r2SCAN+rVV10 predicts that Bi₂Hf₃Te₂ [C2/m, no. 12] has a states at the Fermi level per eV per atom of its element (Hf 5d) of 1.07, a states at the Fermi level per eV per atom of its element (Bi 6s) of 0.019, a states at the Fermi level per eV per atom of its element (Bi 6p) of 0.26, a states at the Fermi level per eV per atom of its element (Te 5s) of 0.007 and a states at the Fermi level per eV per atom of its element (Te 5p) of 0.17.
r2SCAN predicts that Sn₄AuNi₃Y₂ [P4̄m2, no. 115] has a formation energy of -0.50 eV/atom.
r2SCAN+rVV10 with HSE06 band edges gives the V₂O₅ (001)/InSe (0001) [P6₃/mmc] interface a valence offset (film less substrate) of -2.46 eV and a conduction offset (film less substrate) of -0.749 eV.
vdW-DF2 gives a neutral Sr interstitial in SrMg2Ti2O7 [Imm2] (24-atom cell) (remark: doubtful) a calculated widest gap near the Fermi level of 2.043 eV.
r2SCAN gives Pt₆Ba₂SiP [R3̄m, no. 166] an interband ε2 (0.5 eV) of 55, an interband ε2 (0.75 eV) of 41, an interband ε2 (1 eV) of 24, an interband ε2 (1.25 eV) of 14, an interband ε2 (1.5 eV) of 13 and an interband ε2 (2 eV) of 16.
r2SCAN+rVV10 predicts that Ba₅As₂O₂ [Fmmm, no. 69] has a mean Bader charge (Ba) of 1.35 e, a mean Bader charge (As) of -1.91 e and a mean Bader charge (O) of -1.47 e.
r2SCAN gives Al₂AgTa [P4/mmm, no. 123] an elastic constant (C11) of 241 GPa, an elastic constant (C12) of 109 GPa, an elastic constant (C13) of 99.1 GPa, an elastic constant (C33) of 225 GPa, an elastic constant (C44) of 79.1 GPa and an elastic constant (C66) of 108 GPa.
r2SCAN predicts that Rh₅Sc₃Si₂ [P4/mbm, no. 127] has a mean Bader charge (Sc) of 1.64 e, a mean Bader charge (Rh) of -1.27 e and a mean Bader charge (Si) of 0.72 e.
r2SCAN gives AlNb₂Ta₃ [Cmmm, no. 65] a states at Fermi level with spin-orbit coupling of 0.86 per eV per atom and a cohesive energy with spin-orbit coupling of 6.59 eV/atom.
PBEsol gives a (010)-oriented CuAg₅ surface [Amm2, no. 38] (5.6 Å thick layer) a surface energy of 1.21 J/m2.
SevenNet-l3i5 (machine-learned potential) gives a sheet of Sb4SSeTe4 [Cm] (1 layer) (remark: doubtful: it includes the strain energy of another functional's geometry) a formation energy of -0.14 eV/atom.
HSE06 predicts that Bi₄Au₃La₃ [I4̄3d, no. 220] (at 1 GPa) has a lattice constant a of 10.31 Å, a density of 11.17 g/cm³, a mean distance to the nearest neighbour of 2.977 Å, a shortest distance from Au to its first shell of neighbours of 2.900 Å, a longest distance from Au to its first shell of neighbours of 3.157 Å and a change in volume of -1.280 %.
r2SCAN predicts that Al₈ZnIr₂ [C2/m, no. 12] has a mean Bader basin volume (Ir) of 38.9 Å³, a mean Bader basin volume (Zn) of 20.1 Å³ and a mean Bader basin volume (Al) of 8.5 Å³.
r2SCAN+rVV10 predicts that Tl2SnF2Cl4 [C2/m] (+2% biaxial strain in the (001) plane, other dimensions held) has a mean distance to the nearest neighbour of 2.397 Å, a shortest distance from Tl to its first shell of neighbours of 2.914 Å and a longest distance from Tl to its first shell of neighbours of 2.914 Å.
r2SCAN predicts that Nb₅Ta₂Hf [P4/mmm, no. 123] has a volume of 18.5 Å³/atom.
r2SCAN predicts that AlPtBiO₆ [P3̄1c, no. 163] has a volume of 11.1 Å³/atom.
r2SCAN gives Pd₁₂CoCr₃ [P4/mmm, no. 123] a nearest neighbours (Co–Pd) of 2.70 Å, a nearest neighbours (Pd–Pd) of 2.70 Å and a nearest neighbours (Cr–Pd) of 2.74 Å.
r2SCAN+rVV10 predicts that In₄MnZnS₈ [Cm, no. 8] has an elastic constant (C44) of 27.9 GPa, an elastic constant (C55) of 13.7 GPa, an elastic constant (C66) of 12.0 GPa, an elastic constant (C15) of 0.9 GPa, an elastic constant (C25) of 1.6 GPa and an elastic constant (C35) of -7.9 GPa.
r2SCAN gives Ga₂NiLa₃ [Pnma, no. 62] an electrons per atom (filled shells, La 5d) of 2.2, a band centre from the Fermi level (filled shells, La 5d) of -1.58 eV, an electrons per atom (filled shells, La 4f) of 0.1, a band centre from the Fermi level (filled shells, La 4f) of -1.06 eV, an electrons per atom (filled shells, Ni 3d) of 8.8 and a band centre from the Fermi level (filled shells, Ni 3d) of -1.87 eV.
r2SCAN+rVV10 predicts that UTl₂Br₈ [C2/m, no. 12] has a sizes of spin moments (with spin-orbit coupling, U) of 1.10 μB.
HISS gives 2H delafossite CuYO₂ a calculated widest gap near the Fermi level of 4.515 eV and a calculated gap between filled and empty levels of 4.515 eV. Measurements on CuYO2 (phase not stated) find an optical gap of 3.5 eV.
r2SCAN gives Ca2Au7Zn12 [P-6] a mean Bader charge (Ca) of 1.46 e, a mean Bader charge (Au) of -1.02 e and a mean Bader charge (Zn) of 0.35 e.
r2SCAN gives a (100)-oriented PdCa₂H₄ surface [I4/mmm, no. 139] (7.0 Å thick layer) a surface electron affinity of 3.12 eV.
PBEsol+DMFT gives Ni₃FeCo₄ [Im3̄m, no. 229] a calculated band gap of 0.00 eV.
HSE06 predicts that Mg₂Ge₃O₈ [C2/m, no. 12] has a net magnetic moment of 0.00 μB/atom.
PBEsol predicts that the (110) surface of Hf4RhIn [P4/mmm] (9.1 Å film) has a work function of 4.11 eV.
r2SCAN+SOC gives AlMnAc₃S₇ [P6₃, no. 173] a magnetic anisotropy constant of -0.082 MJ/m³ and a magnetic anisotropy energy of -0.15 meV per magnetic atom.
r2SCAN+U predicts that a (105)-oriented ZnCu₂O₄ surface [I4₁/amd, no. 141] (remark: may be polar) has a surface energy of 0.91 J/m2.
r2SCAN predicts that ZnTi₃O [Cmcm, no. 63] has a net magnetic moment of 0.00 μB/atom.
r2SCAN gives a (001)-oriented SnZn₂GeP₄ surface [I4̄, no. 82] (top layer half a layer of ZnSn, then 2 P, from the bulk band edges) a surface electron affinity of 3.31 eV.
r2SCAN gives Pt₄Pd₂V [C2/m, no. 12] a net magnetic moment of 0.15 μB/atom.
PBEsol predicts that Al₃MnY₂ [R3̄m, no. 166] has a formation energy of -0.39 eV/atom.